Calculated properties

PuWO$_{6}$ [R$\bar{3}$]
functional: DFT-r2SCAN
total magnetization: 0.00 μB per formula unit